First-principles data

When ordered Sr0.25Ca0.75Pt (space group P4/mmm) is calculated with r2SCAN, the energy above hull is 88 meV/atom, the cohesive energy is 4.72 eV/atom, the states at Fermi level is 0.23 per eV per atom, the unenhanced Sommerfeld coefficient is 1.06 mJ/(mol K²), the density is 9.43 g/cm³ and the formation energy with spin-orbit coupling is -0.801 eV/atom.

We ran r2SCAN on AlIn2PdRh2Zr3 (space group Amm2) and found that its energy above hull is 3 meV/atom, its cohesive energy is 5.29 eV/atom, its states at Fermi level is 0.47 per eV per atom, its unenhanced Sommerfeld coefficient is 9.99 mJ/(mol K²) and its density is 8.40 g/cm³.

When V3S4 (space group P63/m) is calculated with r2SCAN, the energy above hull is 47 meV/atom, the cohesive energy is 4.95 eV/atom, the states at Fermi level is 0.15 per eV per atom, the unenhanced Sommerfeld coefficient is 2.52 mJ/(mol K²) and the density is 3.62 g/cm³.

When Ca2NiIr3Sn4 (space group P-4m2) is calculated with r2SCAN, the energy above hull is 65 meV/atom, the cohesive energy is 4.78 eV/atom, the states at Fermi level is 0.58 per eV per atom, the unenhanced Sommerfeld coefficient is 13.6 mJ/(mol K²), the density is 9.31 g/cm³ and the formation energy with spin-orbit coupling is -0.441 eV/atom.

When TaCo2Ir (space group P4/mmm) is calculated with r2SCAN, the energy above hull is 12 meV/atom, the cohesive energy is 6.45 eV/atom, the states at Fermi level is 0.56 per eV per atom, the unenhanced Sommerfeld coefficient is 5.32 mJ/(mol K²), the density is 15.67 g/cm³ and the formation energy with spin-orbit coupling is -0.321 eV/atom.

We ran r2SCAN on Pt9RhMg2 (space group P4/mmm) and found that its energy above hull is 4 meV/atom, its cohesive energy is 5.43 eV/atom, its states at Fermi level is 0.87 per eV per atom, its unenhanced Sommerfeld coefficient is 24.5 mJ/(mol K²), its density is 17.48 g/cm³ and its formation energy with spin-orbit coupling is -0.412 eV/atom.

We ran r2SCAN on Al3Ga2Sc (space group C2/c) and found that its energy above hull is 71 meV/atom, its cohesive energy is 3.68 eV/atom, its states at Fermi level is 0.38 per eV per atom, its unenhanced Sommerfeld coefficient is 5.34 mJ/(mol K²) and its density is 4.33 g/cm³.

We ran r2SCAN on Al7Cu16Er6 (space group Fm-3m) and found that its energy above hull is 0.0 meV/atom, its states at Fermi level is 0.45 per eV per atom, its unenhanced Sommerfeld coefficient is 31.0 mJ/(mol K²) and its density is 8.14 g/cm³.

When MnTaB (space group P-62m) is calculated with r2SCAN, the energy above hull is 19 meV/atom, the cohesive energy is 6.36 eV/atom, the states at Fermi level is 0.35 per eV per atom, the unenhanced Sommerfeld coefficient is 2.49 mJ/(mol K²), the density is 12.49 g/cm³ and the formation energy with spin-orbit coupling is -0.573 eV/atom.

When V2MnPd8 (space group C2/m) is calculated with r2SCAN, the energy above hull is 28 meV/atom, the cohesive energy is 4.43 eV/atom, the states at Fermi level is 0.62 per eV per atom, the unenhanced Sommerfeld coefficient is 15.9 mJ/(mol K²) and the density is 10.35 g/cm³.

We ran r2SCAN on Ir3YP (space group I4mm) and found that its energy above hull is 0.0 meV/atom, its cohesive energy is 6.66 eV/atom, its states at Fermi level is 0.51 per eV per atom, its unenhanced Sommerfeld coefficient is 5.95 mJ/(mol K²), its density is 13.96 g/cm³ and its formation energy with spin-orbit coupling is -0.868 eV/atom.

We ran r2SCAN on InZn2Zr (space group P4/mmm) and found that its energy above hull is 0.0 meV/atom, its cohesive energy is 3.12 eV/atom, its states at Fermi level is 0.33 per eV per atom, its unenhanced Sommerfeld coefficient is 3.08 mJ/(mol K²) and its density is 7.72 g/cm³.

When AuIrZr2 (space group P4/mmm) is calculated with r2SCAN, the energy above hull is 101 meV/atom, the cohesive energy is 6.18 eV/atom, the states at Fermi level is 0.84 per eV per atom, the unenhanced Sommerfeld coefficient is 7.92 mJ/(mol K²), the density is 12.74 g/cm³ and the formation energy with spin-orbit coupling is -0.708 eV/atom.

When Ir4WMg3 (space group P4/mmm) is calculated with r2SCAN, the energy above hull is 0.0 meV/atom, the cohesive energy is 5.62 eV/atom, the states at Fermi level is 0.16 per eV per atom, the unenhanced Sommerfeld coefficient is 3.04 mJ/(mol K²), the density is 14.42 g/cm³ and the formation energy with spin-orbit coupling is -0.404 eV/atom.

When SnAg3Ba4 (space group Pmm2) is calculated with r2SCAN, the energy above hull is 76 meV/atom, the cohesive energy is 2.89 eV/atom, the states at Fermi level is 0.65 per eV per atom, the unenhanced Sommerfeld coefficient is 12.32 mJ/(mol K²), the density is 5.49 g/cm³ and the formation energy with spin-orbit coupling is -0.389 eV/atom.

We ran r2SCAN on Fe6Si2B (space group P-62m) and found that its energy above hull is 0.0 meV/atom, its cohesive energy is 5.10 eV/atom, its states at Fermi level is 0.36 per eV per atom, its unenhanced Sommerfeld coefficient is 7.74 mJ/(mol K²) and its density is 6.94 g/cm³.